{"formula": "erniggliite (Tl₂As₂SnS₆)", "xc": "DFT-PBE", "volume of the conventional unit cell (11 atoms) [Å³]": 297.1, "volume per atom [Å³]": 27.01}
{"formula": "gallium selenide", "sg": "P6₃/mmc", "xc": "DFT (LDA)", "unit-cell volume (Z = 2) [Å³]": 78.86}